DFT results

Crystal, Space group, Theory, Net moment [μB/formula unit]
RuRe2B6, Cmcm, r²SCAN, 0.00